Computed values

H substituting for O (H_O) in Ta0.2857O0.7143 glass was studied in hybrid DFT (HSE06) (remark: this method failed its lab check; a learned potential made the glass), where its standard deviation of the (+1/0) charge transition level above the VBM across sites equals 0.29 eV, its standard deviation of the (0/-1) charge transition level above the VBM across sites equals 0.45 eV and its standard deviation of the (+1/-1) charge transition level above the VBM across sites equals 0.21 eV.
A Cu interstitial (Cu_i) in PNF2 in Cmc2_1 (at the chemical potential limit most favorable to the defect) was studied in r²SCAN+rVV10 with HSE06 band edges, where its formation energy E_f of the defect with charge 0 for a Fermi level at the top of the valence band equals 3.79 eV and its formation energy E_f of the defect with charge -1 for a Fermi level at the top of the valence band equals 6.90 eV.
Ge4SiC3 in Pmm2 (pressurized to 4 GPa) was studied in r²SCAN+rVV10, where its lattice parameter along the a axis equals 3.352 Å, its b-axis length equals 6.312 Å, its lattice constant c equals 5.919 Å, its mass per unit volume equals 4.703 g cm⁻³, its nearest-neighbor distance averaged over all atoms equals 1.902 Å and its shortest Si–X distance (X in the first shell) equals 1.918 Å.
Y3GaSe2 in Immm was studied in DFT (r2SCAN), where its elastic constant C11 equals 117 GPa, its elastic constant C12 equals 21.6 GPa, its elastic constant C13 equals 68.6 GPa, its elastic constant C22 equals 181 GPa, its elastic constant C23 equals 22.2 GPa and its elastic constant C33 equals 129 GPa.
Within r²SCAN+rVV10, Nb4SiTe4 in Pbam (300 K) is found to have a median free path of the heat carriers of 130 nm, a median v_g of heat-carrying phonons of 2.1 km s⁻¹ and a median phonon scattering time for heat-carrying modes of 30 ps.
Within r²SCAN+rVV10, Au (111) deposited on N-terminated Ta2N (0001) (ε-Fe2N type) is found to have a work of interfacial separation per unit area of 1.28 J m-2, a work of adhesion (capped at twice the metal surface energy) of 1.28 J m-2, a wetting angle θ of 87.5 ° and an interfacial distance of 1.92 Å.
In6PSb3As2 in C2 was studied in PET-MAD-S 1.6 (machine-learned potential), where its v_L (polycrystal) equals 3.810 km s⁻¹, its polycrystalline transverse sound velocity equals 2.024 km s⁻¹ and its elastic-constant Debye temperature T_D equals 214.4 K.
Sc6PtSe2 in P-62m was studied in DFT (r2SCAN), where its d_NN(Sc–Pt) equals 2.67 Å and its d_NN(Sc–Se) equals 2.84 Å.